Computed values

Mg12Zn7Al2 (Cmmm) was studied in DFT (r2SCAN), where its theoretical band-gap energy equals 0.00 eV.
Within hybrid DFT (HSE06), ReWScRa4O12 (R3m) is found to have a theoretical band-gap energy of 3.28 eV.
Within LAK, AgC2N3 (Cmcm) (+1% uniaxial strain along [001]) is found to have a theoretical band-gap energy of 3.37 eV.
Within hybrid DFT (HSE06), LaSe3 (Cmcm) is found to have a theoretical band-gap energy of 0.00 eV.
C16H20S2 (P-1) was studied in DD-PBE0, where its theoretical band-gap energy equals 4.55 eV.
SrYAl3O7 (Cmm2) was studied in hybrid DFT (HSE06), where its theoretical band-gap energy equals 5.96 eV.
Within hybrid DFT (HSE06), Pd2TiZrSi2 (R3m) is found to have a theoretical band-gap energy of 1.10 eV.
Ba3Sr2Cl10 (R-3m) was studied in r²SCAN+rVV10, where its theoretical band-gap energy equals 5.78 eV.
Within hybrid DFT (HSE06), ordered Zr0.5Ti0.5S2 (P2/m) is found to have a theoretical band-gap energy of 1.05 eV.
AlCdSiN3 (P21) (-1.5% biaxial strain in the (100) plane) was studied in DFT (LDA), where its theoretical band-gap energy equals 2.17 eV.
Sn3HfS4Se2Te2 (Cm) (-2.4% biaxial strain in the (001) plane) was studied in r²SCAN+D3(BJ), where its theoretical band-gap energy equals 0.00 eV.
K2BaSnI6 (R3) was studied in hybrid DFT (HSE06), where its theoretical band-gap energy equals 3.63 eV.
C12H12Br2N4O3 (P21) was studied in hybrid DFT (HSE06), where its theoretical band-gap energy equals 4.40 eV.
Sn2AlAgSr (I-4m2) was studied in DFT (r2SCAN), where its theoretical band-gap energy equals 0.00 eV.
Within hybrid DFT (HSE06), Zr3Cd3AgF20 (P63/m) is found to have a theoretical band-gap energy of 2.85 eV.
Within HISS, Ga2Al2Cr (Fmmm) is found to have a theoretical band-gap energy of 0.00 eV.